DFT results

r2SCAN meta-GGA predicts that the (10-11) surface of LaAlWO6 (space group P-31c) has a surface energy γ of 1.12 J/m².
r2SCAN meta-GGA gives Sr3Pd4In2 (space group C2/m) an absorption cross section per particle volume (C_abs/V) for a small sphere immersed in water, 400 to 700 nm of 33 μm²/μm³ and an absorption cross section per particle volume (C_abs/V) for a small sphere immersed in water, 700 to 1350 nm of 6.3 μm²/μm³.
r2SCAN meta-GGA predicts that ZrPd3Au2 (space group Cmmm) has a 4d-projected electron count per Zr site in the occupied bands of 2.8, a barycentre of the filled part of the Zr 4d band referenced to the Fermi energy of -3.41 eV, a 4d-projected electron count per Pd site in the occupied bands of 9.3, a barycentre of the filled part of the Pd 4d band referenced to the Fermi energy of -3.06 eV, a 5d-projected electron count per Au site in the occupied bands of 9.6 and a barycentre of the filled part of the Au 5d band referenced to the Fermi energy of -4.72 eV.
HSE06 hybrid DFT predicts that K4SnO3 (space group Pbca) has a calculated bandgap energy of 3.03 eV.
r2SCAN meta-GGA gives Mg5CuZn (space group P4/mmm) a R(450 nm) of 81 %, a R(550 nm) of 78 %, a R(633 nm) of 75 % and a R(650 nm) of 73 %.
PET-OMat-S (machine-learned potential) gives CdScAsSe (space group R3m) a B_0 of 50 GPa.
r2SCAN meta-GGA gives YPt4Au (space group F-43m) a B_0 of 193 GPa.
r2SCAN meta-GGA gives β-K2SO4-type Cs2SeO4 (space group Pnma) a phonon free energy at 50 K of 53 meV/atom, a phonon free energy at 100 K of 47 meV/atom, a phonon free energy at 200 K of 25 meV/atom, a phonon free energy at 298 K of -5 meV/atom, a phonon free energy at 600 K of -137 meV/atom and a phonon free energy at 1000 K of -367 meV/atom.
r²SCAN+rVV10 predicts that Cs6MoP4 (space group P63mc) has a m*_DOS (electrons) of 4.1 m_e, an effective conduction band density of states (300 K) of 2.1e+20 per cm³, a ΔE to next CB of 0.14 eV, a hole effective mass m_h* of 1.6 m_e, a valence-band density-of-states effective mass of 1.6 m_e and a hole effective density of states (Nv) at 300 K of 5.2e+19 per cm³.
r²SCAN+rVV10 gives Ag2BeSnSe4 (space group I-4) an ω_max of 488 1/cm, a maximum ω_LO(Γ) of 484 1/cm, a DOS-weighted average phonon frequency ω_av of 167 1/cm, a Debye characteristic temperature from the first moment of the phonon spectrum of 320 K, a widest phononic band gap of 184 1/cm and a vibrational zero-point energy of 31.0 meV/atom.
HSE06 hybrid DFT gives the fluorine-lutetium pair (F_i–Lu_Hf) in monoclinic HfO2 (space group P21/c) (remark: Lu_Hf–F_i(0) can rearrange into a lower defect; the host may rearrange around Lu_Hf–F_i(0); Lu_Hf–F_i can rearrange into a lower defect) a μ_spin(q = 0) of 0 μ_B.
GGA-PBEsol predicts that V2MoIr (space group P4/mmm) has a V/N of 13.7 A^3/atom.
GGA-PBEsol predicts that Fe2B (space group C2/m) has a softest optical mode frequency at q = 0 (negative if unstable) of 227.8 1/cm.
HSE06 hybrid DFT gives MgTaIr2 (space group Fm-3m) a calculated bandgap energy of 0.00 eV.
r2SCAN meta-GGA predicts that VPt7 (space group I4/mmm) has a V_zz(V) of -2.72 ×10²¹ V/m², a quadrupole asymmetry parameter for vanadium of 0.00, an absolute value of eQV_zz/h at the vanadium nucleus of 3.42 MHz and a V NQR frequency ν_NQR (highest line) of 0.733 MHz.
r²SCAN with HSE06 band edges gives O on N's site in Ba4TiN4 (space group P-1) (site 2i at 0.46 0.18 0.13) (remark: further charges may be stable) a zero-phonon transition energy for hole capture by the q = 0 defect of 1.25 eV, a Franck–Condon relaxation energy on hole trapping by the 0 charge state of 0.40 eV, an average vibrational quantum for hole capture by a center of charge 0 of 32 meV, a Huang–Rhys factor (lower bound) for hole capture in the 0 charge state of 12.5, a classical barrier ΔE_b for non-radiative hole capture in the 0 charge state of 0.44 eV and a PL peak position for radiative hole capture by the 0 charge state of 0.85 eV.
r²SCAN+rVV10 predicts that SrGeP (space group P4/nmm) has a R(450 nm) of 33 %, a R(550 nm) of 40 %, a R(633 nm) of 35 % and a R(650 nm) of 33 %.
r2SCAN meta-GGA gives ScCo3C (space group Pm-3m) a Curie transition temperature of 434 K, a mean-field transition temperature T_MF of 535 K, a Curie–Weiss temperature of 535 K and a magnon band width of 386 meV.
r²SCAN+rVV10 predicts that C4H12AgNS5 (space group Cc) has an energy above the ground-state hull of 89 meV/atom, a cohesive energy per atom of 3.71 eV atom⁻¹ and a crystal density of 2.02 g cm⁻³.
r2SCAN meta-GGA gives Pd2Sn (space group Cmc21) a crystal density of 10.67 g cm⁻³, a mean nearest-neighbor separation of 2.694 Å, a length of lattice vector a of 3.234 Å, a lattice parameter b of 17.80 Å, a unit-cell edge length c of 7.174 Å and a Sn-site bond distance averaged over the first neighbor shell of 2.734 Å. Experiment gives Pd2Sn (paolovite, Pnma) a density of 11.08 g/cm³ (calculated from cell, X-ray).
r²SCAN + SOC gives SrAgScSe3 (space group P21/m) (remark: The undoped crystal's own electrons and holes change the coefficient by 10 μV/K or more up to 10¹⁸ per cm³ at 900 K, and the second set's often at heavier doping and lower temperature too. Those values hang on the gap, and on giving electrons and holes the same relaxation time. r2SCAN usually makes a gap too narrow. HSE06 gives these bands a gap of 1.40 eV) a thermopower of the undoped material at 600 K assuming DOS-proportional scattering of -238 μV/K and a thermopower of the undoped material at 900 K assuming DOS-proportional scattering of -218 μV/K.
optB86b-vdW gives Na2AsPS4 (space group P1) a calculated minimum vertical band gap of 1.458 eV.
r²SCAN+rVV10 and r²SCAN predicts that ZnBeTe2 (space group I-42d) has a largest longitudinal piezoelectric stress constant of 0.12 C/m², a piezoelectric coefficient d_33 maximized over crystal orientation of 1.5 pC/N, a max. shear d coefficient of 3.0 pC/N, a magnitude of the hydrostatic piezoelectric strain constant of 0.0 pC/N, a maximum longitudinal g coefficient of 17.6 mV m/N and a largest squared thickness coupling factor of 0.2 %.
r2SCAN meta-GGA gives Nb2MnSi3 (space group P63/mmc) a λ at the reflectance dip of 570 nm and a reflectivity at the bottom of the spectral dip of 50 %.
GGA-PBEsol gives VW4Ge3 (space group I4/mcm) (ε_biax = -1.5% in the (001) plane) (remark: doubtful: the average over energy may be far from the value at the Fermi level itself, and can even change the other way) a density of electronic states g(E) within roughly 0.4 eV on either side of the Fermi level of 0.548 states/eV per atom.
r²SCAN+rVV10 shifted to the HSE06 gap gives C5H10N2O8Zn (space group P-1) a RI at 589 nm (vibration direction 23° from b) of 1.47, a principal refractive index at 589 nm (axis inclined 46° to c) of 1.74 and a principal refractive index at 589 nm (axis inclined 45° to c) of 1.77.
r2SCAN meta-GGA predicts that Tl2Ta2(HP5O16)(PO4)2 (space group P21/m) has an energy above the ground-state hull of 0.0 meV/atom, a cohesive energy per atom of 5.52 eV atom⁻¹, a crystal density of 4.42 g cm⁻³ and a formation energy per atom including spin-orbit coupling of -2.330 eV atom⁻¹.
r2SCAN meta-GGA predicts that Nb6RhAl (space group Pm-3) has an absorption cross section per particle volume (C_abs/V) for a small sphere immersed in water, 400 to 700 nm of 11 μm²/μm³ and an absorption cross section per particle volume (C_abs/V) for a small sphere immersed in water, 700 to 1350 nm of 2.5 μm²/μm³.
r2SCAN meta-GGA predicts that Zr2IrAl3 (space group P63/mmc) has a B_0 of 152 GPa.
r²SCAN+rVV10 gives Cs3Hg2Cl7 (space group I4/mmm) a calculated minimum direct band gap with spin-orbit coupling of 2.04 eV.
band alignment (HSE06, as a correction to r²SCAN+rVV10) gives the (1 0 0) surface of Hg2ZnS3 (space group Cmc21) a HSE06 driving force for photocatalytic H₂ evolution at pH 7 of -0.95 eV, a band-edge overpotential for oxygen evolution χ(O₂) at pH 7 (HSE06) of 1.01 eV and a lower of the HER and OER driving forces at pH 7 for the most stable facet (HSE06) of -0.95 eV.
r2SCAN meta-GGA gives Y2Zn2Sn (space group Cmmm) a B_0 of 71 GPa.